Computed values

r2SCAN with HSE06 band edges gives interstitial Lu in Lu6WO12 (space group R-3) a zero phonon line (hole capture at charge +2) of 2.86 eV, a relaxation energy (hole capture at charge +2) of 0.99 eV, an emission peak if radiative (hole capture at charge +2) of 1.87 eV and an emission width at 300 K (hole capture at charge +2) of 0.65 eV. r2SCAN with spin–orbit coupling predicts that conduction electrons in monoclinic Y2Cl3 (space group C2/m) (remark: The undoped crystal's own electrons and holes change the coefficient by 10 μV/K or more up to 10¹⁸ per cm³ at 600 K and up to 10¹⁹ at 900 K, and the second set's often at heavier doping and lower temperature too. Those values hang on the gap, and on giving electrons and holes the same relaxation time. r2SCAN usually makes a gap too narrow. HSE06 gives these bands a gap of 1.22 eV) has a Seebeck coefficient at 900 K (doping 1e+18 per cm³) of -359 μV/K, a Seebeck coefficient at 900 K (doping 1e+19 per cm³) of -478 μV/K, a Seebeck coefficient at 900 K (doping 1e+20 per cm³) of -378 μV/K and a Seebeck coefficient at 900 K (doping 1e+21 per cm³) of -192 μV/K. r2SCAN with spin–orbit coupling gives hexagonal RbMo3Se3 (space group P63/m) (remark: The undoped crystal's own electrons and holes change the coefficient by 10 μV/K or more up to 10²⁰ per cm³ at 300 K, up to 10²⁰ at 600 K and up to 10²⁰ at 900 K, and the second set's often at heavier doping and lower temperature too. Those values, of which some even have their sign reversed, hang on the gap, and on giving electrons and holes the same relaxation time. r2SCAN can close a real gap. HSE06 gives these bands no gap) a undoped Seebeck coefficient (300 K) of -1 μV/K, a undoped Seebeck coefficient (600 K) of -2 μV/K and a undoped Seebeck coefficient (900 K) of -7 μV/K. r²SCAN predicts that Mn4Co2Po (space group Cmcm) has a largest atomic moment of 3.66 μB, a magnetisation of 0.00 T, a size of the spin polarisation at Fermi level of 0.00 % and a lead of parallel spins over the best other order of -92 meV per magnetic atom. r2SCAN+rVV10 predicts that Au(111) deposited on BaWO4(101) (scheelite structure) has a spacing of 2.64 Å. r²SCAN predicts that orthorhombic TaPt (space group Pmma) (uniaxial strain ε = -1% along [001]) has a lowest optical phonon at the zone centre (negative if imaginary) of 56.76 cm⁻¹. r²SCAN gives monoclinic Ca2PtZn2 (space group C2/c) a bulk modulus of 51 GPa. r²SCAN predicts that a Ruddlesden-Popper K3Cu2F7(1 0 1) slab (terminated by half a layer of K over F, K and F) has a moment within spheres of topmost atoms (Cu) of 0.70 μB. r2SCAN+rVV10 gives a beta-CuI(01-11) slab (space group P-3m1) (terminated by Cu over I) a surface energy of 0.20 J/m2. PBEsol gives monoclinic In5P3As2 (space group C2) a formation energy of -0.20 eV/atom. the Bethe-Salpeter equation (on r2SCAN's bands) predicts that monoclinic Na2PdV2O7 (space group C2/c) has a binding energy of the lowest singlet exciton by the Bethe-Salpeter equation of 1.027 eV, a height of the first bright exciton above the lowest singlet of 973 meV, a separation of the lowest singlet from the first that isn't dark of 669 meV, a total oscillator strength of the first bright exciton of 0.22 per nm³, a best-polarised oscillator strength of the first bright exciton of 0.7 per nm³ and a height of the lowest singlet exciton above the lowest triplet of 415.0 meV. r2SCAN shifted to the HSE06 gap predicts that tetragonal RuOF (space group P42/m) has a refractive index at long wavelengths of 3.14, an electronic permittivity of 9.89, a refractive index at 589 nm of 2.48, a birefringence at long wavelengths of 0.172, a birefringence at 589 nm of 1.107 and an onset of direct absorption at 1 per μm of 1.78 eV. mBEEF predicts that rhombohedral Pb2Mg2S3Se (space group R-3m) (in the Pb2Cd2S3Se lattice) has a calculated smallest direct gap of 1.641 eV. r2SCAN+U gives monoclinic MgAm2VO6 (space group C2/m) a hole mass (at 25° from the normal to the ab plane) of 3.2 m_e, a hole mass (at 5° from [10−1]) of 6.6 m_e and a hole mass (along b) of 7.5 m_e. r²SCAN gives orthorhombic ZnIn5Sn2O12 (space group I212121) a least plasma energy over polarisations of 2.46 eV, a ratio of the second-greatest to the greatest of the three principal plasma energies of 0.87, a share of sunlight that a flat surface absorbs of 68 %, a transmittance of daylight through a film 10 nm thick of 98 %, a plasmonic quality −ε1/ε2 at 633 nm of 0.00 and a reflectance at 633 nm of 2 %. r²SCAN predicts that orthorhombic ScRu5Ga6 (space group Immm) has a colour CIELAB (L*) of 75, a colour CIELAB (a*) of 0.00, a colour CIELAB (b*) of 2 and a colour CIELAB (C*) of 2. r²SCAN predicts that monoclinic CaZnIrO5 (space group C2/c) has a Neel temperature of 137 K, a mean field temperature of 182 K, a Curie Weiss temperature of -140 K, a magnon bandwidth of 37 meV, a fastest magnon speed of 16 km/s and a slowest magnon speed of 13 km/s. r2SCAN+rVV10 predicts that the CdAs2O6(10-11) (P-31m)/Rb2O(110) (Fm-3m) interface, coincidence cell 2 has a work of separation of 1.39 J/m², a shortest distance across of 1.69 Å and an interface dipole of 2.60 eV. r²SCAN gives K2Zr(BO3)2 (space group R-3m) a rms displacement along one axis at 0 K (K) of 0.057 Å, a rms displacement along one axis at 0 K (Zr) of 0.034 Å, a rms displacement along one axis at 0 K (B) of 0.053 Å and a rms displacement along one axis at 0 K (O) of 0.061 Å. r²SCAN gives trigonal ScZr3Zn8 (space group P3m1) a field gradient Vzz (Sc) of 0.30 ×10²¹ V/m², a field gradient's asymmetry (Sc) of 0.00, a quadrupole coupling size (Sc) of 1.57 MHz and a highest NQR line (Sc) of 0.337 MHz. PBEsol predicts that hexagonal CsKPdGe2 (space group P-6m2) (ε_biax = +2% in the (10-10) plane) has a lowest optical phonon at the zone centre (negative if imaginary) of 21.61 cm⁻¹. r²SCAN gives an orthorhombic WMoAl2B2(0 0 1) slab (space group Amm2) a surface energy of 2.05 J/m2. r2SCAN with HSE06 band edges gives a scandium-site vacancy in orthorhombic BaCuScS3 (space group Cmcm) (in the growth environment that most promotes this defect) a formation energy with Fermi level in mid gap of 1.12 eV. r²SCAN predicts that tetragonal Ni9RhPt2 (space group P4/mmm) has a site moments (Rh) of 0.89 μB and a site moments (Pt) of 0.35 μB.